First-principles data

| crystal | symmetry | case | method | remark | result | expt. |
|---|---|---|---|---|---|---|
| AgVP₂S₆ | P2/c, #13 | - | r2SCAN+rVV10 | - | vibrational entropy (50 K) 40 J/(mol K); vibrational entropy (100 K) 100 J/(mol K); vibrational entropy (200 K) 206 J/(mol K); vibrational entropy (298 K) 286 J/(mol K); vibrational entropy (600 K) 446 J/(mol K); vibrational entropy (1000 K) 570 J/(mol K) | - |
| V₃Cr₃Sb₂ | R32, #155 | - | PBEsol+DMFT | - | electronic heat capacity coefficient γ 22.168 mJ/(mol K²) | - |
| Ba₂CuO₃ | Immm, #71 | biaxially strained by +2.4% in the (001) plane | PBEsol+DMFT | - | electronic heat capacity coefficient γ 1.914 mJ/(mol K²) | - |
| 50Al₂O₃–28Y₂O₃–13Sc₂O₃–9La₂O₃ glass (mol%) | - | - | r2SCAN+rVV10 | a learned potential made the glass | vibrational entropy at 300 K 2.09 k_B per atom; zero-point energy 75.6 meV/atom | - |
| Ir₂Co₃Ag | Pmm2, #25 | - | PBEsol+DMFT | - | electronic heat capacity coefficient γ 66.12 mJ/(mol K²) | - |
| HfZrAu₆ | Pmm2, #25 | - | r²SCAN | - | energy above hull 0.0 meV/atom; cohesive energy 4.60 eV/atom; states at Fermi level 0.46 per eV per atom; unenhanced Sommerfeld coefficient 8.64 mJ/(mol K²); density 16.64 g/cm³; formation energy with spin-orbit coupling -0.553 eV/atom | - |
| Y₆Zn₂₃ | Fm3̄m, #225 | - | r²SCAN | - | isochoric heat capacity (50 K) 252 J/(mol K); isochoric heat capacity (100 K) 522 J/(mol K); isochoric heat capacity (200 K) 664 J/(mol K); isochoric heat capacity (298 K) 696 J/(mol K); isochoric heat capacity (600 K) 716 J/(mol K); isochoric heat capacity (1000 K) 722 J/(mol K) | - |
| Ca2Pd2In3 | C2/m | - | r²SCAN | - | energy above hull 35 meV/atom; cohesive energy 3.50 eV/atom; states at Fermi level 0.38 per eV per atom; unenhanced Sommerfeld coefficient 6.23 mJ/(mol K²); density 6.60 g/cm³ | - |
| HfCoZn | P6̄2m, #189 | - | r²SCAN | - | energy above hull 59 meV/atom; cohesive energy 4.44 eV/atom; states at Fermi level 0.60 per eV per atom; unenhanced Sommerfeld coefficient 4.20 mJ/(mol K²); density 11.18 g/cm³; formation energy with spin-orbit coupling -0.253 eV/atom | - |
| (112̄0) PdSnSe₂ surface | R3̄m, #166 | d_slab = 3.9 Å | PBEsol+DMFT | - | electronic heat capacity coefficient γ 4.644 mJ/(mol K²) | - |
| MnTa₂Se₂S₄ | Cc, #9 | - | r2SCAN+rVV10 | - | energy above hull 55 meV/atom; cohesive energy 5.19 eV/atom; states at Fermi level 0.52 per eV per atom; unenhanced Sommerfeld coefficient 11.07 mJ/(mol K²); density 6.52 g/cm³; formation energy with spin-orbit coupling -0.985 eV/atom | - |
| AuSn₃P₂ | I4/mmm, #139 | - | r²SCAN | - | energy above hull 61 meV/atom; cohesive energy 3.35 eV/atom; states at Fermi level 0.40 per eV per atom; unenhanced Sommerfeld coefficient 5.64 mJ/(mol K²); density 7.76 g/cm³; formation energy with spin-orbit coupling -0.020 eV/atom | - |
| CaMg₃O₄ | Cmmm, #65 | - | r²SCAN | - | isochoric heat capacity (50 K) 6.4 J/(mol K); isochoric heat capacity (100 K) 44.8 J/(mol K); isochoric heat capacity (200 K) 119.2 J/(mol K); isochoric heat capacity (298 K) 154.4 J/(mol K); isochoric heat capacity (600 K) 186.4 J/(mol K); isochoric heat capacity (1000 K) 194.4 J/(mol K) | - |
| Ti2CrFeIr2Al2 | P-4m2 | - | r²SCAN | - | energy above hull 12 meV/atom; cohesive energy 5.61 eV/atom; states at Fermi level 0.22 per eV per atom; unenhanced Sommerfeld coefficient 4.08 mJ/(mol K²); density 9.60 g/cm³; formation energy with spin-orbit coupling -0.739 eV/atom | - |
| CaAu₆Zn | P4/mmm, #123 | - | r²SCAN | - | energy above hull 63 meV/atom; cohesive energy 3.35 eV/atom; states at Fermi level 0.33 per eV per atom; unenhanced Sommerfeld coefficient 6.32 mJ/(mol K²); density 13.3 g/cm³; formation energy with spin-orbit coupling -0.345 eV/atom | - |
| La₂IrNi | R3m, #160 | - | PBEsol+DMFT | - | electronic heat capacity coefficient γ 10.096 mJ/(mol K²) | - |
| Co₄Pt₅Ni | P4/mmm, #123 | under 1.5 GPa | PBEsol+DMFT | - | electronic heat capacity coefficient γ 188.8 mJ/(mol K²) | - |
| Co₃Pt₂ | P3̄m1, #164 | biaxially strained by +1.5% in the (0001) plane | PBEsol+DMFT | - | electronic heat capacity coefficient γ 96.90 mJ/(mol K²) | - |
| MgNiIr₂ | Cm, #8 | - | r²SCAN | - | energy above hull 110 meV/atom; cohesive energy 5.29 eV/atom; states at Fermi level 0.60 per eV per atom; unenhanced Sommerfeld coefficient 5.60 mJ/(mol K²); density 14.11 g/cm³; formation energy with spin-orbit coupling -0.143 eV/atom | - |
| Bi₂Cu₂ScO₄S₂ | I4/mmm, #139 | - | r2SCAN+rVV10 | - | energy above hull 39 meV/atom; cohesive energy 4.73 eV/atom; states at Fermi level 0.22 per eV per atom; unenhanced Sommerfeld coefficient 5.8 mJ/(mol K²); density 7.23 g/cm³; formation energy with spin-orbit coupling -1.458 eV/atom | - |
| CuIn₅Se₈ | P4̄2m, #111 | - | r2SCAN+rVV10 | - | isochoric heat capacity (50 K) 144 J/(mol K); isochoric heat capacity (100 K) 252 J/(mol K); isochoric heat capacity (200 K) 318 J/(mol K); isochoric heat capacity (298 K) 335 J/(mol K); isochoric heat capacity (600 K) 346 J/(mol K); isochoric heat capacity (1000 K) 347 J/(mol K) | - |
| Ru2Co2NiAl5 | Amm2 | (010) surface, 4.1 Å film | PBEsol+DMFT | - | electronic heat capacity coefficient γ 74.64 mJ/(mol K²) | - |
| VRh4Pt4 | I4/mmm | (110) surface, 5.8 Å film | PBEsol+DMFT | - | electronic heat capacity coefficient γ 31.725 mJ/(mol K²) | - |
| PdAg₇ | Fm3̄m, #225 | - | r²SCAN | - | energy above hull 0.0 meV/atom; cohesive energy 3.06 eV/atom; states at Fermi level 0.22 per eV per atom; unenhanced Sommerfeld coefficient 4.16 mJ/(mol K²); density 10.57 g/cm³ | - |
| Ag-substituted PdAl₂ (3 of 7 Pd sites) | - | - | r²SCAN | - | volume change on forming from the elements 11.2 %; heat of formation -0.374 eV/atom; energy above competing phases 0.020 eV/atom | - |
| Y₃Ru₂In | P4/mmm, #123 | - | PBEsol+DMFT | - | electronic heat capacity coefficient γ 8.088 mJ/(mol K²) | - |
| (101̄0) MgLaPd₂Ge₂ surface | P3̄m1, #164 | d_slab = 7.5 Å | PBEsol+DMFT | - | electronic heat capacity coefficient γ 7.248 mJ/(mol K²) | - |
| zirconium tungstate (ZrW2O8) | C2/m, #12 | - | r2SCAN+rVV10 | - | isochoric heat capacity (50 K) 41 J/(mol K); isochoric heat capacity (100 K) 97 J/(mol K); isochoric heat capacity (200 K) 166 J/(mol K); isochoric heat capacity (298 K) 202 J/(mol K); isochoric heat capacity (600 K) 249 J/(mol K); isochoric heat capacity (1000 K) 264 J/(mol K) | ZrW2O8 (α, P213): heat capacity 207.01 J/(mol K) (298.15 K) |
| Ti₂PdPtAl₂ | P6̄m2, #187 | - | r²SCAN | - | energy above hull 5 meV/atom; cohesive energy 5.23 eV/atom; states at Fermi level 0.46 per eV per atom; unenhanced Sommerfeld coefficient 6.54 mJ/(mol K²); density 8.15 g/cm³; formation energy with spin-orbit coupling -0.841 eV/atom | - |
| Y₂Ni₆Ge₃ | P6̄2m, #189 | - | r²SCAN | - | energy above hull 90 meV/atom; cohesive energy 4.84 eV/atom; states at Fermi level 0.59 per eV per atom; unenhanced Sommerfeld coefficient 15.3 mJ/(mol K²); density 7.48 g/cm³ | - |
| Cs3NaU2Se6 | C2/m | - | r2SCAN+rVV10 | - | energy above hull 0.0 meV/atom; cohesive energy 4.23 eV/atom; states at Fermi level 0.18 per eV per atom; unenhanced Sommerfeld coefficient 5.0 mJ/(mol K²); density 5.76 g/cm³; formation energy with spin-orbit coupling -1.603 eV/atom | - |
| Cs4AuSe | I41/amd | - | r²SCAN | - | energy above hull 36 meV/atom; cohesive energy 2.18 eV/atom; states at Fermi level 0.48 per eV per atom; unenhanced Sommerfeld coefficient 6.84 mJ/(mol K²); density 4.29 g/cm³; formation energy with spin-orbit coupling -0.719 eV/atom | - |